Computed values

Crystal; Symmetry; Functional; Result
BaGdO2F; Imma; DFT-r2SCAN; "unit cell volume 350.4 Å³; number of formula units Z 4; volume per atom 17.52 Å³"
calcium acetylide (CaC2); I4/mmm; DFT-PBEsol; unit cell volume (Z = 2) 92.40 Å³
HfTa2C3; P-3m1; MS1; unit cell volume (12 atoms) 161.4 Å³
yttrium pyrosilicate (Y2Si2O7); Cm; DFT-r2SCAN; "unit cell volume 301.2 Å³; number of atoms in the cell 22; volume per atom 13.69 Å³"